## rhombohedral KOsCl$_6$ (space group No. 148)
r2SCAN+rVV10 results
energy offset ΔE to the next same-spin valence band: 0.00 eV

## triclinic MgMo$_2$O$_2$(PO$_4$)$_2$ (space group No. 1)
r2SCAN+U results
energy offset ΔE to the next same-spin valence band: 0.42 eV

## orthorhombic Ba$_2$LaZnSe$_5$ (space group No. 36)
r2SCAN+rVV10 results
energy offset ΔE to the next same-spin valence band: 0.00 eV

## Na2Cu3(SeO3)4·4H2O (space group P21/c)
r2SCAN results
energy offset ΔE to the next same-spin valence band: 0.00 eV

## NaScBr3 (space group P-1)
r2SCAN+rVV10 results
energy offset ΔE to the next same-spin valence band: 0.02 eV

## monoclinic CoNb$_2$(P$_2$O$_7$)$_3$ (space group No. 14)
r2SCAN+U results
energy offset ΔE to the next same-spin valence band: 0.00 eV
splitting between the highest spin-up and highest spin-down valence states: 0.67 eV

## orthorhombic CsMnCmSe$_3$ (space group No. 63)
r2SCAN+rVV10 results
energy offset ΔE to the next same-spin valence band: 0.00 eV

## orthorhombic K$_2$Co$_2$PdSe$_4$ (space group No. 69)
r2SCAN results
energy offset ΔE to the next same-spin valence band: 0.13 eV

## monoclinic Cm$_4$TiO$_4$Se$_4$ (space group No. 12)
r2SCAN results
energy offset ΔE to the next same-spin valence band: 0.09 eV

## monoclinic Na$_2$PbUSe$_4$ (space group No. 10)
r2SCAN+rVV10 results
energy offset ΔE to the next same-spin valence band: 0.30 eV

## orthorhombic KMnCl$_3$ (space group No. 62)
r2SCAN+U results
energy offset ΔE to the next same-spin valence band: 0.00 eV

## trigonal PbCrPaO$_6$ (space group No. 149)
r2SCAN results
energy offset ΔE to the next same-spin valence band: 0.23 eV

## monoclinic CsCrSnS$_4$ (space group No. 6)
r2SCAN+rVV10 results
energy offset ΔE to the next same-spin valence band: 0.02 eV

## IrEr6I10 (space group P-1, No. 2)
r2SCAN+rVV10 results
energy offset ΔE to the next same-spin valence band: 0.11 eV

## triclinic Li$_2$GaVO$_4$ (space group No. 2)
r2SCAN+U results
energy offset ΔE to the next same-spin valence band: 0.00 eV

## monoclinic SrZnIrO$_5$ (space group No. 15)
r2SCAN results
energy offset ΔE to the next same-spin valence band: 0.00 eV

## AgMgF6 (space group P-1)
r2SCAN results
energy offset ΔE to the next same-spin valence band: 0.40 eV

## rhombohedral NaGdPo$_2$ (space group No. 166)
r2SCAN+rVV10 results
energy offset ΔE to the next same-spin valence band: 0.00 eV

## WRb2Br5Cl (space group Fmm2, No. 42)
r2SCAN+U+rVV10 results
energy offset ΔE to the next same-spin valence band: 0.00 eV

## monoclinic Rb$_2$Ba$_2$NpO$_6$ (space group No. 12)
r2SCAN results
energy offset ΔE to the next same-spin valence band: 0.84 eV
splitting between the highest spin-up and highest spin-down valence states: 0.80 eV

## Cs2AmF8 (space group I4/mmm)
r2SCAN results
energy offset ΔE to the next same-spin valence band: 0.00 eV
splitting between the highest spin-up and highest spin-down valence states: 0.06 eV